DFT results

## orthorhombic lanthanum copper germanide La2Cu3Ge in Fmmm
r2SCAN results
main component V_zz of the EFG tensor at Ge: -1.94 ×10²¹ V/m²
quadrupole asymmetry parameter for germanium: 0.18
Ge quadrupolar coupling constant C_Q (absolute value): 9.18 MHz
highest pure quadrupole resonance frequency of germanium: 1.53 MHz